Simulation summary

Crystal & Space group & Functional & Result \\
\hline
Si5 Sn1 & #119 & GFN1-xTB (tight binding) & cell volume (12 atoms) 280.8 Å³; volume per atom 23.40 Å³ \\
Cd3ZnSe4 & Pmm2 & PBE & unit-cell volume 224.5 Å³; number of formula units Z 1 \\
Ba4 Br1 Sb1 Te2 & #139 & PET-OMAD-S+D3(BJ) (machine-learned potential) & cell volume 631.5 Å³; number of atoms in the cell 16; volume per atom 39.47 Å³ \\
Cd1 N1 Pb2 Sb1 & #123 & r²SCAN & cell volume V (Z = 1) 121.0 Å³ \\
Ba2 Ni2 Rh1 & #166 & r²SCAN & unit cell volume (hexagonal axes) 441.1 Å³; number of formula units Z 3 \\
Nb1 Ni4 P4 Ti4 & #87 & r²SCAN & conventional cell volume 334.6 Å³; number of formula units Z 2 \\
Tb1 Tl8 & #139 & r²SCAN & unit cell volume (18 atoms) 515.2 Å³; volume per atom 28.62 Å³ \\
CdSn2Se2S & I4/mmm & rev-vdW-DF2 & unit-cell volume (Z = 2) 305.1 Å³ \\
Cu1 Se2 Tm1 & #156 & r²SCAN+rVV10 & unit cell volume 88.28 Å³; number of atoms in the cell 4; volume per atom 22.07 Å³ \\
Be1 Se1 Te2 Zn2 & #8 & PBEsol & unit cell volume 578.4 Å³; number of formula units Z 4 \\
radium oxide & #216 & GAM & unit-cell volume 239.4 Å³; number of atoms in the cell 8 \\
half-Heusler TaCoSn & - & PBEsol & cell volume V (Z = 4) 204.4 Å³ \\